Simulation summary

Hf5Si3 (P63/mcm), at 300 K
functional: r2SCAN
cubic anharmonicity of the forces at classical thermal amplitudes as a percentage of the harmonic term: 12
percentage contribution of four-phonon processes to the scattering of heat-carrying phonons: 8
Wigner coherence term as a percentage of total κ_L: 1